Calculated properties

Formula; Symmetry; Functional; Remark; Result
hexagonal At₂Zn; P6₃mc, no. 186; rev-vdW-DF2; -; "cell volume 209.6 Å³; number of formula units Z 2"
tetragonal CrHf₂Ni; P4/mmm, no. 123; r2SCAN meta-GGA; -; cell volume (Z = 1) 65.55 Å³
BaCuAuF6; C2; r2SCAN meta-GGA; -; "cell volume 285.3 Å³; number of formula units Z 2"
Zr3NbCN3; Amm2; HSE06 hybrid DFT; -; "cell volume (Z = 2) 188.1 Å³; volume per atom 11.76 Å³"
triclinic AsBrCl₇H; P1̄, no. 2; r2SCAN+rVV10; -; "cell volume 554.8 Å³; number of atoms in the cell 20"
orthorhombic GeScTe₄; Cmc2₁, no. 36; r2SCAN+rVV10; -; cell volume (24 atoms) 715.9 Å³
tetragonal NiRhTaZn; I4̄m2, no. 119; SevenNet-l3i5 (machine-learned potential); doubtful: it relaxed to a cell whose proportions differ from the given one's by over 8%; "cell volume 112.9 Å³; number of atoms in the cell 8"
layered lithium cobalt dioxide; -; AM05; -; "cell volume (hexagonal axes) 95.25 Å³; number of formula units Z 3"
wurtzite magnesium monosulfide; P6₃mc, no. 186; r2SCAN meta-GGA; -; "cell volume 90.76 Å³; number of atoms in the cell 4"
orthorhombic ordered ZnS₀.₇₅Se₀.₂₅; Pmn2₁, no. 31; GGA-PBEsol; -; "cell volume 319.5 Å³; number of atoms in the cell 16; volume per atom 19.97 Å³"
trigonal lanthanum lutetium oxide (LaLuO₃); P3m1, no. 156; GGA-PBEsol; -; "cell volume 70.51 Å³; number of atoms in the cell 5"
tetragonal AgHfScSe₄; P4₁22, no. 91; HSE06 hybrid DFT; -; "cell volume (Z = 4) 707.6 Å³; volume per atom 25.27 Å³"
dinickel orthosilicate spinel; -; r2SCAN+U; -; "cell volume 523.0 Å³; number of formula units Z 8"
rhombohedral AuCoLi₂Mg₄; R3̄m, no. 166; PET-MAD-S 1.6 (machine-learned potential); -; cell volume (hexagonal axes, Z = 3) 394.9 Å³
orthorhombic KO₄RuSr; Cmcm, no. 63; r2SCAN meta-GGA; -; "cell volume 386.7 Å³; number of formula units Z 4"
monoclinic iron arsenide sulfide (FeAsS); P2₁, no. 4; r2SCAN meta-GGA; -; "cell volume 171.6 Å³; number of formula units Z 4"